DFT results

With DFT (r2SCAN), we obtain for the Mössbauer hyperfine parameters of 193Ir in tetragonal Au1 Ir3 La2 Sn4 in #115 a mean isomer shift against Ir metal of -0.07 mm/s.